Computed values

| compound | space group | theory | mean Bader charge (Ti) [e] | mean Bader charge (Cr) [e] | mean Bader charge (Si) [e] |
|---|---|---|---|---|---|
| Ti2CrSi2 | P4/mbm | r²SCAN | 1.27 | 0.20 | -1.37 |